Computed values

When the (102) surface of HfCuGe2 (P4/nmm) is calculated with r²SCAN, the surface energy is 1.5 J m-2.

We ran optB88-vdW on hexagonal ordered W0.5Mo0.5Ge(11-20) (No. 187) (7.9 Å film) (remark: doubtful: it includes the strain energy of another functional's geometry) and found that its surface energy is 2.0 J m-2.

When the (001) surface of GeS2 (P-4m2) is calculated with r²SCAN, the surface energy is 0.0 J m-2.

When hexagonal Al1 Be3 Nb2(20-23) (No. 194) is calculated with r²SCAN, the surface energy is 2.7 J m-2.

When the (010) surface of VSe5 (P-1) is calculated with r²SCAN+rVV10, the surface energy is 0.2 J m-2.

When tetragonal Al4 Ba1 O12 Sb2(100) (No. 87) (terminated by 3 O, with Al4Sb2O6 beneath) is calculated with r²SCAN, the surface energy is 1.5 J m-2.

We ran SevenNet-0+D3(BJ) (machine-learned potential) on the (001) surface of YBiO4 (P2/c) (10.9 Å film) and found that its surface energy is 1.3 J m-2.

When monoclinic F2 Mn1 Ni1 O2(010) (No. 13) (terminated by 2 F, with Ni beneath) is calculated with r²SCAN+U, the surface energy is 0.8 J m-2.

We ran HSE on orthorhombic cobalt diselenide(010) (17.2 Å film) (remark: doubtful: it includes the strain energy of another functional's geometry) and found that its surface energy is 0.3 J m-2.

We ran r²SCAN on the (111) surface of orthorhombic NaSCN (sodium thiocyanate) (No. 62) and found that its surface energy is 0.2 J m-2.

When monoclinic La4 O7 Pd1(20-1) (No. 12) (O-terminated, with La beneath) is calculated with r²SCAN, the surface energy is 0.7 J m-2.

We ran r²SCAN+rVV10 on cubic Cl6 Fe1 Fr2 Na1(110) (No. 225) (7.3 Å film) (remark: doubtful: it includes the strain energy of another functional's geometry) and found that its surface energy is 0.3 J m-2.

We ran r²SCAN on orthorhombic O1 Zr2(100) (No. 60) and found that its surface energy is 1.9 J m-2.

When rhombohedral Au1 Ni3 Sn6(11-20) (No. 166) (4.3 Å film) is calculated with HSE (remark: doubtful: it includes the strain energy of another functional's geometry), the surface energy is 0.8 J m-2.

We ran r²SCAN+rVV10 on the (110) surface of AlCl3 (C2/m) (ending in Cl over Cl and Al) and found that its surface energy is 0.3 J m-2.

When tetragonal Ba1 La1 Mg1 O6 Ru1(103) (No. 82) is calculated with r²SCAN, the surface energy is 1.4 J m-2.

We ran r²SCAN on the (001) surface of Ag2In2TeS3 (C2) and found that its surface energy is 0.3 J m-2.

When the (010) surface of NbSi15B8P8 (C2) is calculated with r²SCAN, the surface energy is 1.6 J m-2.

We ran HSE03 on orthorhombic Au1 Ni1 Sn2(001) (No. 59) (9.0 Å film) (remark: doubtful: it includes the strain energy of another functional's geometry) and found that its surface energy is 0.8 J m-2.

We ran GGA-PBEsol on B11 TiAu(112) (No. 129) and found that its surface energy is 2.1 J m-2.

We ran r²SCAN on tetragonal Cu5 Se4 Zn1(201) (No. 81) and found that its surface energy is 0.4 J m-2.

When the (10-1) surface of Os4ZnGa6Si (P2) is calculated with r²SCAN, the surface energy is 2.0 J m-2.

When the (100) surface of SrCrMn2F8 (Cmmm) (3.5 Å film) is calculated with MACE-MPA-0 (machine-learned potential) (remark: not the ground state), the surface energy is 0.5 J m-2.

We ran r²SCAN on monoclinic Ru2 Y5(100) (No. 15) (Y-terminated, with Ru beneath) and found that its surface energy is 1.1 J m-2.